DFT results

r2SCAN+rVV10 gives NaTl2NpBr8 [P2/m] a net magnetic moment μ of 0.00 μB per atom.
SevenNet-0 (machine-learned potential) gives cubic perovskite SrFeO$_{3}$ [Pm$\bar{3}$m, cubic] ((110) biaxial strain, ε = -3%) a min. optical phonon freq. at Γ (imag. as negative) of 111.2 cm⁻¹.
r2SCAN with HSE06 band edges predicts that the V$_\text{Ag}$ defect in Ag2 Cu1 P1 S4 [I$\bar{4}$, tetragonal] (2c site (0, 0.5, 0.25), most favorable growth conditions for this defect) has a formation energy at the VBM for charge state +1 of 0.99 eV, a formation energy at the VBM for charge state 0 of 0.60 eV and a formation energy at the VBM for charge state -1 of 0.73 eV.
r2SCAN+rVV10 gives C$_{16}$H$_{9}$NO$_{6}$ [Pc, monoclinic] an atomic volume of 9.8 A^3/atom.